Computed values

compound; symmetry; method; result
CaAu2In; I4/mmm; r2SCAN; "unit cell volume 170.2 Å³; number of atoms in the cell 8"
AgCu2Sn4; C2/m; HSE06; "unit cell volume 298.1 Å³; number of atoms in the cell 14; volume per atom 21.29 Å³"
Mg12Zn2In3Ga; P-6; PBEsol; "unit cell volume 374.3 Å³; number of formula units Z 1"
Sr2Pb3O8; C2/m; r2SCAN; "unit cell volume (26 atoms) 426.7 Å³; volume per atom 16.41 Å³"
Ni2CuAl; I-4m2; BLYP; "unit cell volume 98.05 Å³; number of atoms in the cell 8; volume per atom 12.26 Å³"
BiScSe2Te; R3m; optB88-vdW; "unit cell volume (hexagonal axes, 15 atoms) 438.2 Å³; volume per atom 29.22 Å³"
La2HfN2S2; P-6m2; PET-MAD-S 1.6 (machine-learned potential); "unit cell volume 141.4 Å³; number of formula units Z 1"
MgZn2PSb; P4mm; LDA; unit cell volume (Z = 1) 103.5 Å³
Hf2TaWTc3Zn; P4mm; r2SCAN; unit cell volume (Z = 1) 131.7 Å³
Sc2In2AlN5; Imm2; LDA; "unit cell volume 220.2 Å³; number of atoms in the cell 20; volume per atom 11.01 Å³"
Rb3AcO3; Imma; r2SCAN+rVV10; unit cell volume (28 atoms) 692.2 Å³
CaPd2Sn; Pna2_1; MACE-MPA-0 (machine-learned potential); "unit cell volume 346.2 Å³; number of formula units Z 4"
RbPb2I2Br3; I-42m; vdW-DF3-opt2; unit cell volume (32 atoms) 1105 Å³
KAl4O2N3; P-4m2; r2SCAN+rVV10; unit cell volume (Z = 1) 113.7 Å³
NaCuH2S2; Pccm; PBE; "unit cell volume 204.9 Å³; number of atoms in the cell 12"
Mg4Ni3O8; I4/mmm; r2SCAN; "unit cell volume (30 atoms) 285.3 Å³; volume per atom 9.510 Å³"
CdInGaTe4; P222; MACE-MPA-0 (machine-learned potential); unit cell volume (Z = 1) 249.6 Å³
Cr3Zr4S8; P-3m1; r2SCAN; "unit cell volume 270.0 Å³; number of formula units Z 1; volume per atom 18.00 Å³"
Cd2Hg3S5; R3m; HISS; "unit cell volume (hexagonal axes) 757.9 Å³; number of formula units Z 3; volume per atom 25.26 Å³"
Ta6PdGa; Pm-3; MS-B86bl; unit cell volume (Z = 1) 136.3 Å³
TaPd2Zn; P4/mmm; PBEsol; "unit cell volume 58.98 Å³; number of formula units Z 1; volume per atom 14.74 Å³"
Tl4V2O7 (thallium pyrovanadate); P6_3mc; r2SCAN+rVV10; "unit cell volume 489.8 Å³; number of formula units Z 2; volume per atom 18.84 Å³"
Pt6GeSi2; P-6; PET-OMAD-S (machine-learned potential); "unit cell volume 131.4 Å³; number of formula units Z 1"
Co5AlB4; Pmmm; r2SCAN; "unit cell volume 87.40 Å³; number of atoms in the cell 10"